{"compound": "FeGeLaSi", "space_group": "#63", "method": "r²SCAN", "remark": "the magnetic order is undecided", "net magnetization [μB/atom]": 0.00}